## BiO3Sr in R-3
PBEsol+D3 results
shear modulus (Hill average): 39.10 GPa
Young's modulus (Hill average): 103.8 GPa
elastic constant C11: 198.5 GPa
elastic constant C12: 99.08 GPa
elastic constant C13: 62.62 GPa
elastic constant C33: 110.7 GPa

## MnPt8 in I4/mmm
PET-OMat-S (machine-learned potential) results
shear modulus (Hill average): 62.95 GPa
Young's modulus (Hill average): 171.6 GPa
elastic constant C11: 308.8 GPa
elastic constant C12: 139.9 GPa
elastic constant C13: 181.7 GPa
elastic constant C33: 254.4 GPa

## Al3GaP3Sb in Pmm2
PBEsol results
shear modulus (Hill average): 40.92 GPa
Young's modulus (Hill average): 104.1 GPa
Poisson's ratio (Hill average): 0.272
Vickers hardness (empirical estimate): 6.180 GPa
longitudinal speed of sound in a polycrystal: 6.197 km/s

## Ga2Al4Sb3As3 in P3m1
GAM results
shear modulus (Hill average): 33.58 GPa
Young's modulus (Hill average): 82.07 GPa
elastic constant C11: 98.36 GPa
elastic constant C12: 29.00 GPa
elastic constant C13: 18.53 GPa

## LuO6SbSr2 in C2/m
PBEsol results
shear modulus (Hill average): 72.12 GPa
Young's modulus (Hill average): 186.1 GPa
Poisson's ratio (Hill average): 0.290
longitudinal speed of sound in a polycrystal: 5.958 km/s
transverse speed of sound in a polycrystal: 3.238 km/s

## Cu2InO4 in I4_1/a
SevenNet-0 (machine-learned potential) results
shear modulus (Hill average): 46.35 GPa
Young's modulus (Hill average): 125.2 GPa
elastic constant C11: 210.4 GPa
elastic constant C12: 100.5 GPa
elastic constant C13: 97.41 GPa
elastic constant C33: 245.8 GPa

## Cd2S3TeZn2 in R3m
SG4 results
shear modulus (Hill average): 17.20 GPa
Young's modulus (Hill average): 47.00 GPa
elastic constant C11: 84.04 GPa
elastic constant C12: 43.49 GPa
elastic constant C13: 40.56 GPa
elastic constant C33: 112.2 GPa

## A15 SiTa3
PET-OMat-S (machine-learned potential) results
shear modulus (Hill average): 80.14 GPa
Young's modulus (Hill average): 211.4 GPa
elastic constant C11: 312.0 GPa
elastic constant C12: 136.4 GPa
elastic constant C44: 75.39 GPa
Poisson's ratio (Hill average): 0.319